Computed values

Compound; Space group; System; Functional; Remark; Result; expt.
ordered Cs₁.₅K₁.₅Bi; #156; on the lattice of Cs3Rb3Bi2; DFT-r2SCAN; -; calculated band gap 0.26 eV; -
intermetallic RhSn₂; #225; -2% biaxial strain in the (001) plane; PET-MAD-S 1.6 (machine-learned potential); -; wavenumber of the lowest-lying optical phonon at the Brillouin zone centre (negative if imaginary) 136.5 cm⁻¹; -
ordered TlI₀.₂₅Cl₀.₇₅; #65; -; r²SCAN+rVV10 shifted to the HSE06 gap; -; "n (E ∥ a, λ = 589 nm) 2.31; refractive index along the b axis at 589 nm 2.30; c-axis refractive index at 589 nm 2.31"; -
intermetallic Ta₂Be₃Al; #194; -; DFT-r2SCAN; -; "ω_p 3.22 eV; square root of the mean-square Fermi velocity 2.95 ×10⁵ m/s; electrical resistivity times electron MFP 15.9 ×10⁻¹⁶ Ω m²; lowest free-carrier plasma energy 2.55 eV; ω_p,max 4.25 eV; resistivity scaling figure of merit ρλ for the best axis 10.3 ×10⁻¹⁶ Ω m²"; -
C₁₀H₈N₆Se₂Zn; #64; -; r²SCAN+rVV10; -; "electron effective mass m* (in-plane) 1.5 mₑ; m_e* (DOS) 2.4 mₑ; effective density of states at the conduction band edge at 300 K 9.5e+19 cm^-3; energy separation to the next conduction band 0.07 eV; hole effective mass m_h* 6.5 mₑ; in-plane hole mass 4.8 mₑ"; -
intermetallic YMgRhPd; #216; -; DFT-r2SCAN; -; "CIE 1976 lightness 80; CIE a* 0.00; CIELAB b* 12; C* 12"; -
strontium gold chromium telluride (SrAuCrTe₃); #11; -; r²SCAN+rVV10; -; formation energy per atom -0.80 eV per atom; -
strontium zinc platinum oxide (Sr₃ZnPtO₆); #167; -; DFT-HSE06; -; calculated band gap 4.39 eV; -
Heusler-type Mn₃Si; -; +1% biaxial strain in the (001) plane; MS-PBEl; -; "DOS within ~0.2 eV of E_F 0.468 states/eV per atom; average Fermi velocity 2.748 10⁵ m/s; spin polarization near the Fermi level -89.58 %; maximum spin magnetic moment on a single atom 1.398 μB"; unstrained Mn3Si (DO3, Fm-3m): ordered moment 1.72 μB (for Mn, B site)
C18H20Cu2I2N2O4S2; P-1; (10-1) surface, ending in OH (out of O2H) over O (out of O2H) and H, from the bulk band edges; r²SCAN+rVV10; -; E_vac − E_CBM 4.68 eV; -
intermetallic TiW₂Re; #51; -; DFT-r2SCAN; -; formation energy per atom -0.25 eV per atom; -
LiCaMgSiN₃; #12; at 300 K; DFT-r2SCAN; -; "intragranular κ_lat along the a axis (grain size 100 nm) 4.7 W/m-K; intragrain lattice thermal conductivity along b for a grain size of 100 nm 3.8 W/m-K; lattice contribution to the thermal conductivity along c within one grain of size 100 nm 4.6 W/m-K"; -
intermetallic CrPt₁₂; #204; -; SevenNet-l3i5 (machine-learned potential); not the ground state; B_0 190 GPa; -
MgNi2Ga; P4/mmm; -; DFT-r2SCAN; -; "real part of the dielectric function at 633 nm -2.8; imaginary part of the dielectric function at 633 nm 11"; -
AgSiTe3; P-31m; -; r²SCAN+D4; -; magnetic moment 0.00 μB/atom; -
Sr6Rh2Au; P-31m; -; DFT-r2SCAN; -; ρλ along the worst axis 38.6 ×10⁻¹⁶ Ω m²; -
cerium palladium antimonide (Ce₃Pd₆Sb₅); #59; -; DFT-r2SCAN; -; largest sphere-integrated spin magnetic moment 0.99 μB; -
Cu2Ga2Te3S; C2; -; r²SCAN+rVV10; -; "crystal density 5.76 g/cm³; E_hull (compound itself excluded from the hull) 29 meV per atom; cohesive energy (E_coh) 3.50 eV per atom"; -
intermetallic Mg₄ZnGa; #166; -; DFT-r2SCAN; -; "T_vis of a 10 nm film 29 %; hyperbolic bandwidth 0.00 eV; average interband contribution to Im(ε) in the 800–2500 nm range 31"; -
manganese osmium fluoride (MnOs₂F₁₂); #2; -; r²SCAN+U+rVV10; -; "distance to the convex hull 0.0 meV per atom; crystal density 5.57 g/cm³; heat of formation with spin-orbit effects included -2.191 eV per atom"; -
lithium cerium sulfide (Li₂CeS₃); #12; -; DFT-r2SCAN; -; "m_e* (DOS) 29 mₑ; effective density of states at the conduction band edge at 300 K 3.8e+21 cm^-3; energy separation to the next conduction band 0.00 eV; hole effective mass m_h* 2.2 mₑ; hole density-of-states effective mass 9.5 mₑ; valence-band effective DOS at 300 K 7.3e+20 cm^-3"; -
4H-SiC with a Dy₀.₆Ba₀.₄O₁.₃ overlayer; -; -; r²SCAN with hybrid band edges; "a learned potential made the glass; 4f levels left out"; band offset VBM(4H-SiC) − VBM(Dy₀.₆Ba₀.₄O₁.₃) 1.745 eV; -
CuCl (110) (F-43m) on top of BAsO₄ (100) (I-4); -; -; r²SCAN+rVV10; -; "interfacial work of separation 0.172 J/m2; shortest distance across the interface 2.02 angstrom; interface dipole 0.0465 eV"; -
Sc₂Zr₂CBi₂; #139; -; DFT-r2SCAN; -; "real part of the dielectric function at 633 nm 6.2; imaginary part of the dielectric function at 633 nm 11"; -
(21-37) intermetallic Ti₃Mo₂Tc₂ surface; #166; -; DFT-r2SCAN; -; surface energy per unit area 2.96 J/m2; -
Ti3O3N2; Cm; electrons; HSE06 + SOC; -; "Seebeck coefficient (1e+18 cm⁻³ doping, 600 K) -650 μV/K; Seebeck coefficient (1e+19 cm⁻³ doping, 600 K) -452 μV/K; Seebeck coefficient (1e+20 cm⁻³ doping, 600 K) -258 μV/K; Seebeck coefficient (1e+21 cm⁻³ doping, 600 K) -82 μV/K"; -
Np₂O₂BrCl; #99; -; r²SCAN+U; -; "absolute local spin moment on Np including SOC 3.27 μB; spin contribution to the total magnetic moment with SOC 7.76 μB per formula unit"; -
lanthanum yttrium scandium oxide (La₃YSc₄O₁₂); #6; -; DFT-r2SCAN; -; CBM effective mass 1.60 mₑ; -
Pr₅Si₂O₈(SeO₃)₃F; #2; N_O, site 2i at 0.36 0.67 0.09, in the growth that favours it most; r²SCAN with HSE06 band edges; -; "formation energy in the +1 charge state with the Fermi level at the valence band maximum 2.24 eV; formation energy in the 0 charge state with the Fermi level at the valence band maximum 3.93 eV; formation energy in the -1 charge state with the Fermi level at the valence band maximum 5.92 eV"; -
ordered Ba₁.₅Sr₀.₅MgSi₂O₇; #8; at 600 K; DFT-r2SCAN; -; "intragranular κ_lat along the a axis (grain size 100 nm) 1.8 W/m-K; intragrain lattice thermal conductivity along b for a grain size of 100 nm 1.8 W/m-K; lattice contribution to the thermal conductivity along c within one grain of size 100 nm 1.1 W/m-K"; -
CsNaPH; P3m1; Ge substituting for P, 16.7% Ge; DFT-PBEsol; -; "calculated maximum gap around the Fermi energy 0.472 eV; calculated highest occupied to lowest unoccupied eigenvalue gap 0.000 eV"; -
Ni4GaAl; C2/m; -; DFT-r2SCAN; -; electronic DOS at the Fermi energy 0.55 per eV per atom; -